[DFT (r2SCAN)] BePt deposited on a-SiO2 (remark: a learned potential made the glass): effective work function = 4.53 eV, work function of the parted electrode = 4.64 eV, unrelaxed work of separation = 1.21 J/m²
[hybrid DFT (HSE06)] Ga7AlSb8 in F-43m, Sb on the Al site (remark: further charges may be stable): transition level above valence band (+2/+1) = 0.49 eV, transition level below conduction band (+2/+1) = 0.44 eV, transition level above valence band (+1/0) = 0.88 eV, transition level below conduction band (+1/0) = 0.04 eV
[r2SCAN+rVV10] Cs2CuNbSe4 in Fddd, at 300 K: median speed (heat carriers along the best direction) = 1.4 km/s, median lifetime (heat carriers along the best direction) = 5.6 ps
[DFT (r2SCAN)] BaAg2Al2 in I4/mmm: mean Bader charge (Ba) = 1.26 e, mean Bader charge (Ag) = -1.53 e, mean Bader charge (Al) = 0.90 e
[hybrid DFT (HSE06)] UIr2Si2 in I4/mmm: density of states within about 0.4 eV of the Fermi level = 0.245 states/eV per atom, largest spin moment on one atom = 2.158 μB; vs experiment: UIr2Si2 (CaBe2Ge2 type, P4/nmm): ordered moment 0.1 μB (for U, neutron diffraction)
[hybrid DFT (HSE06)] BaAgInP2(1 0 0) slab in C2/m, 12.9 Å film: surface energy = 0.30 J/m2
[HISS+SOC] Ba2Ag2SeTeBr2 in P4mm: bulk modulus = 33 GPa
[DD-r2SCANH] Rb2HfCl2I4 in C2/m: theoretical band gap = 4.46 eV
[r2SCAN with spin–orbit coupling] UTiNb2O10 in Fddd, holes in the valence band (remark: The holes are so heavy that they may hop rather than move in bands, which the calculation assumes): Seebeck coefficient at 900 K (doping 1e+18 per cm³) = 869 μV/K, Seebeck coefficient at 900 K (doping 1e+19 per cm³) = 671 μV/K, Seebeck coefficient at 900 K (doping 1e+20 per cm³) = 473 μV/K, Seebeck coefficient at 900 K (doping 1e+21 per cm³) = 277 μV/K
[DFT (r2SCAN)] Cd2(BO3)F in Pnma: energy above hull = 0.0 meV/atom, cohesive energy = 4.59 eV/atom, density = 5.80 g/cm³
[hybrid DFT (HSE06)] Rb2LiRhF6 in Fm-3m: energy of formation = -2.59 eV/atom
[DFT (r2SCAN)] Ir6ZnGa5 in Immm: mean Bader charge (Ir) = -0.86 e, mean Bader charge (Zn) = 0.68 e, mean Bader charge (Ga) = 0.90 e
[r2SCAN with spin–orbit coupling] LaIrO3 in Pnma, electrons (remark: The undoped crystal's own electrons and holes change the coefficient by 10 μV/K or more up to 10¹⁹ per cm³ at 900 K, and the second set's often at heavier doping and lower temperature too. Those values hang on the gap, and on giving electrons and holes the same relaxation time. r2SCAN usually makes a gap too narrow. HSE06 gives these bands a gap of 2.16 eV): Seebeck coefficient at 600 K (doping 1e+18 per cm³) = -790 μV/K, Seebeck coefficient at 600 K (doping 1e+19 per cm³) = -593 μV/K, Seebeck coefficient at 600 K (doping 1e+20 per cm³) = -397 μV/K, Seebeck coefficient at 600 K (doping 1e+21 per cm³) = -214 μV/K
[hybrid DFT (HSE06)] a-LaAlO (atomic ratio La:Al:O = 20:20:60), C interstitial defect (remark: this method missed its lab check; a learned potential made the glass): standard deviation over sites of the vertical level above valence band (charge -1 to 0) = 0.41 eV, standard deviation over sites of the vertical level above valence band (charge -2 to -1) = 0.29 eV, standard deviation over sites of the vertical level above valence band (charge -3 to -2) = 0.51 eV, standard deviation over sites of the vertical level above valence band (charge -3 to -4) = 0.27 eV, standard deviation over sites of the vertical level above valence band (charge -4 to -3) = 0.52 eV
[DFT (r2SCAN)] CaCuZn2 in Cmcm: unscreened plasma energy of free electrons = 5.55 eV, least unscreened plasma energy over polarisations = 3.76 eV, lowest plasmon = 11.14 eV, plasmonic quality −ε1/ε2 at 633 nm = 1.0, sunlight absorbed by an opaque piece = 30 %, daylight through a 10 nm film = 38 %
[r2SCAN shifted to the HSE06 gap] LaY2PuO8 in Cmmm: theoretical onset above band gap = 0.03 eV, onset of direct absorption at 10 per μm = 3.11 eV, direct absorption at 589 nm = 0.00 per μm, efficiency of an ideal solar cell 0.5 μm thick by direct absorption = 14.6 %